Simulation summary

MgAl2TeSe3 in #1
functional: r2SCAN+rVV10
energy above hull (E_hull): 11 meV atom⁻¹
E_coh: 3.87 eV atom⁻¹
mass per unit volume: 3.90 g/cc
formation energy per atom including spin-orbit coupling: -1.020 eV atom⁻¹

FrBi(CO3)2 in #15
functional: r²SCAN
energy above hull (E_hull): 0.0 meV atom⁻¹
mass per unit volume: 5.65 g/cc
formation energy per atom including spin-orbit coupling: -1.521 eV atom⁻¹

barium lanthanum lutetium sulfide Ba3LaLuS6 in #167
functional: r2SCAN+rVV10
energy above hull (E_hull): 0.0 meV atom⁻¹
E_coh: 5.59 eV atom⁻¹
mass per unit volume: 4.97 g/cc

NaBi3O2(PO4)2 in P1
functional: r²SCAN
energy above hull (E_hull): 0.0 meV atom⁻¹
E_coh: 4.68 eV atom⁻¹
mass per unit volume: 6.42 g/cc
formation energy per atom including spin-orbit coupling: -1.893 eV atom⁻¹

WSb2O6 in #2
functional: r²SCAN
energy above hull (E_hull): 0.0 meV atom⁻¹
E_coh: 5.18 eV atom⁻¹
mass per unit volume: 6.77 g/cc
formation energy per atom including spin-orbit coupling: -1.817 eV atom⁻¹
experiment: WSb2O6 (tungstibite, P21212): density 6.9 g/cm³ (single crystal)

potassium sodium titanium bromide KNaTiBr6 in #149
functional: r2SCAN+rVV10
energy above hull (E_hull): 50 meV atom⁻¹
E_coh: 3.32 eV atom⁻¹
mass per unit volume: 3.36 g/cc

Rb4La3PuO8 in R-3m
functional: r²SCAN
energy above hull (E_hull): 5 meV atom⁻¹
E_coh: 5.33 eV atom⁻¹
mass per unit volume: 6.03 g/cc
formation energy per atom including spin-orbit coupling: -2.783 eV atom⁻¹

Sr2Nb2O7 in Cmcm
functional: r²SCAN
energy above hull (E_hull): 6 meV atom⁻¹
E_coh: 6.50 eV atom⁻¹
mass per unit volume: 5.10 g/cc
experiment: Sr2Nb2O7 (Cmc21): density 5.1 g/cm³ (X-ray density)